tetragonal TmRu$_{2}$Ge$_{2}$ (space group I4/mmm, #139) was studied in r2SCAN meta-GGA, where its volume equals 17.3 Å³/atom.